[r²SCAN+rVV10 with HSE06 band edges] GeAsSe (001) [Pnna] on a CaMoO4 (001) [I41/a] substrate: Ev(GeAsSe) - Ev(CaMoO4) = 2.18 eV, Ec(GeAsSe) - Ec(CaMoO4) = -0.36 eV
[r²SCAN+rVV10 with HSE06 band edges] KHgF3 (100) [Pm-3m] on a SnO2 (100) [P42/mnm] substrate: Ev(KHgF3) - Ev(SnO2) = 0.684 eV, Ec(KHgF3) - Ec(SnO2) = -0.00130 eV
[r²SCAN+rVV10 with HSE06 band edges] SrBi2O4 (100) [C2/m] on a RbSmO2 (10-14) [R-3m] substrate (remark: 4f levels left out): Ev(SrBi2O4) - Ev(RbSmO2) = -0.22 eV, Ec(SrBi2O4) - Ec(RbSmO2) = -1.57 eV
[r²SCAN+rVV10 with HSE06 band edges] KBr (100) [Fm-3m] on a BaSiO3 (001) [P212121] substrate: Ev(KBr) - Ev(BaSiO3) = 0.203 eV, Ec(KBr) - Ec(BaSiO3) = -0.741 eV
[r²SCAN+rVV10 with HSE06 band edges] InGaO3 (11-20) [P63/mmc] on a GeTe (100) [Fm-3m] substrate: Ev(InGaO3) - Ev(GeTe) = -3.53 eV, Ec(InGaO3) - Ec(GeTe) = -0.516 eV
[r²SCAN+rVV10 with HSE06 band edges] MgSe2 (110) [Pa-3] on a CoSb3 (110) [Im-3] substrate: Ev(MgSe2) - Ev(CoSb3) = -1.07 eV, Ec(MgSe2) - Ec(CoSb3) = 0.81 eV
[r²SCAN+rVV10 with HSE06 band edges] Na2PtO2 (011) [Immm] on a Cu3VS4 (110) [P-43m] substrate, lattice match 2: Ev(Na2PtO2) - Ev(Cu3VS4) = 0.507 eV, Ec(Na2PtO2) - Ec(Cu3VS4) = 1.69 eV
[r²SCAN+rVV10 with HSE06 band edges] RuP2 (010) [Pnnm] on a Si (100) [Fd-3m] substrate, lattice match 3: Ev(RuP2) - Ev(Si) = -0.834 eV, Ec(RuP2) - Ec(Si) = -0.904 eV
[r²SCAN+rVV10 with HSE06 band edges] P21/c Ba2TiO4(001) on P-3m1 SnS2(0001): Ev(Ba2TiO4) - Ev(SnS2) = 1.24 eV, Ec(Ba2TiO4) - Ec(SnS2) = 4.72 eV
[r²SCAN+rVV10 with HSE06 band edges] ZrO2 (001) [P42/nmc] on a GeTe (11-20) [R3m] substrate: Ev(ZrO2) - Ev(GeTe) = -4.30 eV, Ec(ZrO2) - Ec(GeTe) = 0.69 eV
[r²SCAN+rVV10 with HSE06 band edges] BeO (10-10) [P63mc] on a CuRhO2 (11-20) [R-3m] substrate: Ev(BeO) - Ev(CuRhO2) = -3.16 eV, Ec(BeO) - Ec(CuRhO2) = 4.15 eV
[r²SCAN+rVV10 with HSE06 band edges] P4/nmm BiOI(001) on Cmcm Ta3N5(001): Ev(BiOI) - Ev(Ta3N5) = -1.95 eV, Ec(BiOI) - Ec(Ta3N5) = -2.17 eV
[r²SCAN+rVV10 with HSE06 band edges] AlAs (110) [F-43m] on a Ba2ZnN2 (001) [I4/mmm] substrate: Ev(AlAs) - Ev(Ba2ZnN2) = -1.07 eV, Ec(AlAs) - Ec(Ba2ZnN2) = -0.273 eV
[r²SCAN+rVV10 with HSE06 band edges] F-43m ScPdSb(100) on Pm-3m BaSnO3(100): Ev(ScPdSb) - Ev(BaSnO3) = 3.16 eV, Ec(ScPdSb) - Ec(BaSnO3) = 0.980 eV
[r²SCAN+rVV10 with HSE06 band edges] Fe2O3 (01-12) [R-3c] on a ZrO2 (110) [Fm-3m] substrate: Ev(Fe2O3) - Ev(ZrO2) = 0.55 eV, Ec(Fe2O3) - Ec(ZrO2) = -1.00 eV
[r²SCAN+rVV10 with HSE06 band edges] HfZrO4 (001) [P-1] [baddeleyite (001)] on a ZrO2 (110) [Fm-3m] substrate: Ev(HfZrO4) - Ev(ZrO2) = -0.0975 eV, Ec(HfZrO4) - Ec(ZrO2) = 0.275 eV
[r²SCAN+rVV10 with HSE06 band edges] BP (110) [F-43m] on a CaMg2Bi2 (0001) [P-3m1] substrate: Ev(BP) - Ev(CaMg2Bi2) = -1.25 eV
[r²SCAN+rVV10 with HSE06 band edges] AlGaAs2 (112) [P-4m2] [zincblende (110)] on a CaNb2O6 (100) [Pbcn] substrate: Ev(AlGaAs2) - Ev(CaNb2O6) = 1.78 eV, Ec(AlGaAs2) - Ec(CaNb2O6) = -1.75 eV
[r²SCAN+rVV10 with HSE06 band edges] Cc Ga2Se3(010) on P2/c InTaO4(110): Ev(Ga2Se3) - Ev(InTaO4) = 2.32 eV, Ec(Ga2Se3) - Ec(InTaO4) = -0.981 eV
[r²SCAN+rVV10 with HSE06 band edges] MoTe2 (0001) [P63/mmc] on a CdTe (111)B [F-43m] substrate: Ev(MoTe2) - Ev(CdTe) = -0.34 eV, Ec(MoTe2) - Ec(CdTe) = -0.43 eV [observed: the interface of MoTe2 with CdTe (zincblende): valence band offset 0.03 eV (MoTe2's edge is the higher, textured CdTe(111) film on MoTe2(0001), photoemission)]
[r²SCAN+rVV10 with HSE06 band edges] RbNdS2 (10-14) [R-3m] on a Li2Te (110) [Fm-3m] substrate (remark: 4f levels left out): Ev(RbNdS2) - Ev(Li2Te) = -1.28 eV, Ec(RbNdS2) - Ec(Li2Te) = -1.12 eV
[r²SCAN+rVV10 with HSE06 band edges] MgWO4 (110) [P2/c] on a C (110) [Fd-3m] substrate: Ev(MgWO4) - Ev(C) = -2.43 eV, Ec(MgWO4) - Ec(C) = -2.92 eV
[r²SCAN+rVV10 with HSE06 band edges] BaF2 (110) [Fm-3m] on a LaAlO3 (110) [Pm-3m] substrate, lattice match 2: Ev(BaF2) - Ev(LaAlO3) = -2.75 eV, Ec(BaF2) - Ec(LaAlO3) = 1.21 eV
[r²SCAN+rVV10 with HSE06 band edges] Mg2Ge (111) [Fm-3m] on an InSiTe3 (0001) [P-31m] substrate: Ev(Mg2Ge) - Ev(InSiTe3) = 0.63 eV, Ec(Mg2Ge) - Ec(InSiTe3) = 0.18 eV
[r²SCAN+rVV10 with HSE06 band edges] RbErO2 (0001) [R-3m] on a HfSiO4 (100) [I41/amd] substrate (remark: 4f levels left out): Ev(RbErO2) - Ev(HfSiO4) = 5.64 eV, Ec(RbErO2) - Ec(HfSiO4) = 3.44 eV
[r²SCAN+rVV10 with HSE06 band edges] C (110) [Fd-3m] on a B6O (01-12) [R-3m] substrate: Ev(C) - Ev(B6O) = -0.693 eV, Ec(C) - Ec(B6O) = 1.81 eV
[r²SCAN+rVV10 with HSE06 band edges] MgF2 (110) [P42/mnm] on a BN (0001) [P63/mmc] substrate: Ev(MgF2) - Ev(BN) = -4.90 eV, Ec(MgF2) - Ec(BN) = -0.79 eV
[r²SCAN+rVV10 with HSE06 band edges] CoAsS (010) [Pca21] on an AlAs (110) [F-43m] substrate, lattice match 2: Ev(CoAsS) - Ev(AlAs) = -0.145 eV, Ec(CoAsS) - Ec(AlAs) = -0.341 eV
[r²SCAN+rVV10 with HSE06 band edges] F-43m CdS(111)A on P-3m1 MgO2H2(0001): Ev(CdS) - Ev(MgO2H2) = 0.95 eV, Ec(CdS) - Ec(MgO2H2) = -3.48 eV
[r²SCAN+rVV10 with HSE06 band edges] FeSi (110) [P213] on a HfPdSn (110) [F-43m] substrate: Ev(FeSi) - Ev(HfPdSn) = -0.21 eV, Ec(FeSi) - Ec(HfPdSn) = 0.66 eV
[r²SCAN+rVV10 with HSE06 band edges] Si (100) [Fd-3m] on a Sr2ZnN2 (001) [I4/mmm] substrate: Ev(Si) - Ev(Sr2ZnN2) = 0.148 eV, Ec(Si) - Ec(Sr2ZnN2) = -0.357 eV
[r²SCAN+rVV10 with HSE06 band edges] Pnma GeSe(100) on C2 BaTi2O5(10-1): Ev(GeSe) - Ev(BaTi2O5) = 2.27 eV, Ec(GeSe) - Ec(BaTi2O5) = 0.0266 eV